Q: What does HSE06+SOC give for holes in cubic GeAs4Se8 (F-43m, cubic)?
A: The highest power factor normalised by the relaxation time at 300 K is 23 ×10¹⁰ W/(m K² s), the highest power factor normalised by the relaxation time at 600 K is 47 ×10¹⁰ W/(m K² s) and the highest power factor normalised by the relaxation time at 900 K is 66 ×10¹⁰ W/(m K² s).

Task: estimate the r2SCAN+SOC result for holes in HgGa4P4Se (R3m) (remark: The undoped crystal's own electrons and holes change the coefficient by 10 μV/K or more up to 10¹⁸ per cm³ at 900 K, and the second set's often at heavier doping and lower temperature too. Those values hang on the gap, and on giving electrons and holes the same relaxation time. r2SCAN usually makes a gap too narrow. HSE06 gives these bands a gap of 1.53 eV).
Answer: thermopower at 900 K for a doping level of 1e+18 cm⁻³ 599 μV K⁻¹, thermopower at 900 K for a doping level of 1e+19 cm⁻³ 418 μV K⁻¹, thermopower at 900 K for a doping level of 1e+20 cm⁻³ 234 μV K⁻¹ and thermopower at 900 K for a doping level of 1e+21 cm⁻³ 91 μV K⁻¹